Calculated properties

Calculations on F₆LiNiSr (P3̄1c) with r2SCAN+U yield a Cv (T = 50 K) of 39.6 J/(mol K), a Cv (T = 100 K) of 93.6 J/(mol K), a Cv (T = 200 K) of 162.0 J/(mol K), a Cv (T = 298 K) of 190.8 J/(mol K), a Cv (T = 600 K) of 215.1 J/(mol K) and a Cv (T = 1000 K) of 220.5 J/(mol K).
With r²SCAN, we obtain for AuBaFSe (Cmme) a Cv (T = 50 K) of 44.8 J/(mol K), a Cv (T = 100 K) of 72.8 J/(mol K), a Cv (T = 200 K) of 91.2 J/(mol K), a Cv (T = 298 K) of 95.6 J/(mol K), a Cv (T = 600 K) of 98.8 J/(mol K) and a Cv (T = 1000 K) of 99.2 J/(mol K).
With r²SCAN, we obtain for B₃NdO₆ (C2/c) a Cv (T = 50 K) of 18 J/(mol K), a Cv (T = 100 K) of 54 J/(mol K), a Cv (T = 200 K) of 105 J/(mol K), a Cv (T = 298 K) of 141 J/(mol K), a Cv (T = 600 K) of 202 J/(mol K) and a Cv (T = 1000 K) of 229 J/(mol K).
Calculations on GeO₈S₂ (C2/c) with r2SCAN+rVV10 yield a Cv (T = 50 K) of 29 J/(mol K), a Cv (T = 100 K) of 67 J/(mol K), a Cv (T = 200 K) of 128 J/(mol K), a Cv (T = 298 K) of 169 J/(mol K), a Cv (T = 600 K) of 232 J/(mol K) and a Cv (T = 1000 K) of 256 J/(mol K).